DFT results

Formula & Symmetry & Theory & Rms displacement at 298 K (Pt, a) [Å] & Rms displacement at 298 K (Pt, b) [Å] & Rms displacement at 298 K (Pt, c) [Å] & Rms displacement at 298 K (Nb, a) [Å] & Rms displacement at 298 K (Nb, b) [Å] & Rms displacement at 298 K (Nb, c) [Å] \\
\hline
Nb2PtSe2S4 & C2/m & r2SCAN+rVV10 & 0.098 & 0.102 & 0.086 & 0.094 & 0.073 & 0.081 \\